Computed values

Li₅Fe₅Si₇O₂₄ in P1, #1 was studied in HSE06, where its calculated band gap equals 4.17 eV.

Zr₆GaC₄ in Cmcm, #63 was studied in r2SCAN, where its mean atomic volume equals 15.2 Å^3/atom.

monoclinic zirconium tritelluride (001) on a bcc tungsten(110) substrate was studied in r²SCAN+rVV10, where its work per unit area to separate the interface into two free surfaces equals 1.77 J m⁻², its shortest interatomic distance across the interface equals 2.77 Å and its ΔΦ (ZrTe₃ relative to W) equals 0.0117 eV.

Within r²SCAN+rVV10, β-CsBiS₂ is found to have an rms atomic displacement of cesium per Cartesian direction at 298 K of 0.173 Å, an rms atomic displacement of bismuth per Cartesian direction at 298 K of 0.144 Å and an rms atomic displacement of sulfur per Cartesian direction at 298 K of 0.173 Å.

Within r²SCAN shifted to the HSE06 gap with spin–orbit coupling, Cs₃Bi₇Se₁₂ in Cm, #8 is found to have a calculated onset energy in excess of the band gap Eg of 0.21 eV, a direct optical absorption onset E_onset at 10 μm⁻¹ of 1.62 eV, a direct absorption coefficient at 589 nm of 38 per μm and a limiting efficiency of a 0.5-micrometre-thick solar cell based on the direct absorption spectrum of 15.7 %.

Ti₃Sn in Pm-3m, #221 was studied in HSE06, where its lowest zone-centre optic mode frequency (negative when imaginary) equals 124.1 cm-1.

Y₃Co₂Ge₃ in Cmcm, #63 was studied in r2SCAN, where its maximum spin moment within an atomic sphere equals 1.32 Bohr magnetons and its altermagnetic stabilisation energy, min E_other − min EAM equals -41 meV per magnetic atom.

Within r2SCAN, Mo₂N in R-3m, #166 is found to have a ħω_p of 4.65 eV, an rms electron group velocity at EF of 4.31 ×10⁵ m/s, a ρ0λ product of 10.4 ×10⁻¹⁶ Ω m², a lowest free-carrier plasma energy of 3.90 eV, a maximum Drude plasma frequency of 4.98 eV and a ρ × λ (best axis) of 9.36 ×10⁻¹⁶ Ω m².

Within HSE06 with spin–orbit coupling, CuAsO3 in R-3 is found to have a thermoelectric power of the undoped crystal parallel to the a axis at 600 K of -573 μV K⁻¹, a thermoelectric power of the undoped crystal parallel to the a axis at 900 K of -371 μV K⁻¹, a c-axis Seebeck coefficient αc (undoped, T = 600 K) of -534 μV K⁻¹ and a c-axis Seebeck coefficient αc (undoped, T = 900 K) of -353 μV K⁻¹.

IrV₂S₆ in P-1, #2 was studied in r²SCAN+rVV10, where its calculated band gap equals 0.67 eV.

Ca2IrGa2 in C2/m was studied in r2SCAN, where its mean atomic volume equals 22.2 Å^3/atom.

Within r²SCAN+rVV10 with HSE06 band edges, the tetragonal AlGaAs₂(112) [zincblende (110)]/orthorhombic AlInN₂(100) [wurtzite (11-20)] interface is found to have a VBM of AlGaAs₂ relative to AlInN₂ of 0.95 eV and a CBM of AlGaAs₂ relative to AlInN₂ of 0.19 eV.

Within r²SCANh, of the electrons alone, at long wavelengths, Ga₂Al₅P₅S₃ in Pmc2₁, #26 is found to have a Δn of 0.110 and an optical index n of 2.508.

CrB-type ZrSi (-1.2% [010] uniaxial strain) was studied in PBEsol (remark: doubtful), where its ⟨vF⟩ equals 4.679 10⁵ m/s.

MgB in R-3m, #166 was studied in r2SCAN, where its ħω_p equals 5.75 eV, its rms electron group velocity at EF equals 8.29 ×10⁵ m/s, its ρ0λ product equals 13.7 ×10⁻¹⁶ Ω m², its lowest free-carrier plasma energy equals 4.95 eV, its maximum Drude plasma frequency equals 6.11 eV and its ρ × λ (best axis) equals 12.3 ×10⁻¹⁶ Ω m².

Within r²SCAN+rVV10, TiS₂I₂ in C2/m, #12 is found to have a mean atomic volume of 28.9 Å^3/atom.